According to r²SCAN+U+rVV10, Cs4NaCr3Br12 (space group No. 229) has a unit cell volume of 1221 Å³ and a number of formula units Z of 2.

According to r2SCAN, W3MoO12 (space group No. 107) has a volume of the conventional unit cell of 449.2 Å³ and a number of atoms in the cell of 32.

According to PBEsol, ScInN2 (space group No. 25) has a conventional cell volume of 142.5 Å³ and a number of formula units Z of 3.

At the r2SCAN level, Ru3Sn (space group No. 123) shows a conventional cell volume (4 atoms) of 60.32 Å³.

According to PBEsol, ZnHfO3 (space group R3c) has a volume of the unit cell (hexagonal axes, Z = 6) of 342.4 Å³.

At the r2SCAN level, La2FeZnN (space group No. 123) shows a unit cell volume of 104.1 Å³, a number of formula units Z of 1 and a volume per atom of 20.82 Å³.

At the PET-OMat-S (machine-learned potential) level, SrAgAs (space group No. 194) shows a unit cell volume (6 atoms) of 153.4 Å³.

At the PBEsol level, GaSb4P2As3 (space group No. 119) shows a unit cell volume of 542.9 Å³ and a number of atoms in the cell of 20.

According to r2SCAN, VO2F (space group No. 123) has a volume of the unit cell (Z = 1) of 49.99 Å³.

At the LDA level, Sc2S2Se (space group No. 119) shows a volume of the unit cell of 228.1 Å³ and a number of formula units Z of 2.

According to PBEsol, Hf2Fe7 (space group No. 12) has a conventional cell volume of 233.6 Å³, a number of formula units Z of 2 and a volume per atom of 12.98 Å³.

According to r2SCAN, Ti2TaMoC4 (space group No. 119) has a conventional cell volume (16 atoms) of 166.4 Å³ and a volume per atom of 10.40 Å³.

According to r²SCAN+rVV10, GeReF8 (space group No. 123) has a unit cell volume of 117.1 Å³ and a number of atoms in the cell of 10.

According to r2SCAN, Cd3SnS4 (space group No. 123) has a unit cell volume of 170.3 Å³, a number of atoms in the cell of 8 and a volume per atom of 21.28 Å³.

At the HSE06 level, RbLi5O6 (space group Imm2) shows a conventional cell volume of 275.1 Å³ and a number of formula units Z of 2.

According to PET-MAD-S 1.6 (machine-learned potential), Pb2Zr3O8 (space group C2/m) has a volume of the conventional unit cell (Z = 2) of 419.6 Å³.

At the r2SCAN level, Ba3FeO5 (space group Ibam) shows a unit cell volume (Z = 4) of 622.4 Å³.

At the r²SCAN+D3(BJ) level, Sn4GeS4Se6 (space group No. 156) shows a unit cell volume of 363.9 Å³, a number of formula units Z of 1 and a volume per atom of 24.26 Å³.

According to r2SCAN, AlIn3 (space group Pm-3m) has a unit cell volume (4 atoms) of 95.97 Å³.

According to r2SCAN, HfRhPt (space group No. 44) has a volume of the unit cell (Z = 2) of 99.21 Å³ and a volume per atom of 16.54 Å³.

At the r²SCANh level, Mg8Hg8Si16BiAs31 (space group No. 1) shows a unit cell volume (64 atoms) of 1521 Å³.

According to r2SCAN, Sr5Se4Te (space group No. 87) has a unit-cell volume of 644.9 Å³ and a number of formula units Z of 2.

At the MS-B86bl level, Co2C (space group No. 58) shows a volume of the unit cell (Z = 2) of 53.32 Å³ and a volume per atom of 8.886 Å³.

According to LDA, Ga2AsSb (space group No. 156) has a conventional cell volume (12 atoms) of 303.8 Å³.

At the PET-OMAD-S (machine-learned potential) level, CaMgAu2 (space group P4/mmm) shows a cell volume V (Z = 1) of 79.95 Å³.

At the r2SCAN level, NaAg3HfS4 (space group P-43m) shows a volume of the unit cell of 226.7 Å³ and a number of formula units Z of 1.

At the PBE level, Al2Ga2NAs3 (space group No. 5) shows a volume of the conventional unit cell of 315.6 Å³ and a number of atoms in the cell of 16.

At the MACE-MPA-0 (machine-learned potential) level, In2Si2O7 (space group No. 227) shows a cell volume of 868.0 Å³, a number of atoms in the cell of 88 and a volume per atom of 9.864 Å³.

At the r2SCAN level, CaMnPF (space group No. 129) shows a cell volume (Z = 2) of 130.6 Å³.

According to r²SCAN+D4, AgHg2AlSe4 (space group No. 121) has a unit-cell volume (Z = 2) of 426.9 Å³.

At the r2SCAN level, AgSnGeSe4 (space group No. 5) shows a cell volume of 417.4 Å³, a number of formula units Z of 2 and a volume per atom of 29.82 Å³.

According to SevenNet-l3i5 (machine-learned potential), ErCuGe (space group No. 186) has a volume of the conventional unit cell of 111.3 Å³ and a number of formula units Z of 2.